Q: What does r²SCAN with spin–orbit coupling give for ordered Ba₀.₅Ca₀.₅As in #187 (remark: The undoped crystal's own electrons and holes change the coefficient by 10 μV/K or more up to 10¹⁸ per cm³ at 300 K, up to 10¹⁹ at 600 K and up to 10²⁰ at 900 K, and the second set's often at heavier doping and lower temperature too. Those values, of which some even have their sign reversed, hang on the gap, and on giving electrons and holes the same relaxation time. r2SCAN usually makes a gap too narrow. HSE06 gives these bands a gap of 0.44 eV)?
A: The n_i at room temperature is 5.4e+17 cm^-3, the n_i at 600 K is 6.7e+18 cm^-3 and the n_i at 900 K is 2.3e+19 cm^-3.

Q: What does MACE-MPA-0 (machine-learned potential) give for PbSnSSe in #10 (+1.6% (010) biaxial strain, out-of-plane dimension fixed) (remark: without LO-TO splitting)?
A: The highest-frequency Γ mode without LO–TO splitting is 191 cm⁻¹.